Simulation summary

Compound	Space group	System	Method	Result
Mg$_2$Rh$_3$In	Cmmm	-	BEEF-vdW	DOS near E$_F$ (about ±0.2 eV) 0.406 states/eV per atom
Ni5Al3	Im-3m	-	r2SCAN	DOS near E$_F$ (about ±0.2 eV) 0.571 states/eV per atom
In$_3$Se$_2$S$_2$	C2/m	(010)-oriented surface, 3.9 Å thick film	r2SCAN	DOS near E$_F$ (about ±0.2 eV) 0.658 states/eV per atom
Y4Au3Zn	P4/mmm	-	r2SCAN	DOS near E$_F$ (about ±0.2 eV) 0.547 states/eV per atom
AlGa	R-3m	-1% biaxial strain in the (0001) plane	r2SCAN	DOS near E$_F$ (about ±0.2 eV) 0.369 states/eV per atom; mean Fermi velocity ⟨v$_F$⟩ 14.96 10⁵ m/s
Y$_3$RhGa$_3$Si$_2$	P$\bar{6}$2m	-	r2SCAN	DOS near E$_F$ (about ±0.2 eV) 0.240 states/eV per atom
Y$_8$Zn$_2$In	C2/m	(010)-oriented surface, 7.7 Å thick film	PBEsol	DOS near E$_F$ (about ±0.2 eV) 1.318 states/eV per atom
HfPdAgAl	F$\bar{4}$3m	-	LDA	DOS near E$_F$ (about ±0.2 eV) 0.389 states/eV per atom; mean Fermi velocity ⟨v$_F$⟩ 5.256 10⁵ m/s
Pd$_3$Al	Pm$\bar{3}$m	-	mBEEF	DOS near E$_F$ (about ±0.2 eV) 0.766 states/eV per atom; mean Fermi velocity ⟨v$_F$⟩ 3.691 10⁵ m/s
nickel monoaluminide	P3m1	-	rSCAN	DOS near E$_F$ (about ±0.2 eV) 0.549 states/eV per atom
PdTe$_5$	P2/m	-	r2SCAN+SOC	DOS near E$_F$ (about ±0.2 eV) 0.386 states/eV per atom
Cd$_2$InVAs$_4$	I$\bar{4}$	-	rSCAN	DOS near E$_F$ (about ±0.2 eV) 0.099 states/eV per atom
Ti$_2$Pd$_3$NiGe$_3$	Amm2	(001) plane strained biaxially by -1.5%	optB88-vdW	DOS near E$_F$ (about ±0.2 eV) 0.930 states/eV per atom
Sc4Co2Au	-	(0001) film, about 14 Å thick (on the ordered crystal's own axes)	MS1	DOS near E$_F$ (about ±0.2 eV) 0.588 states/eV per atom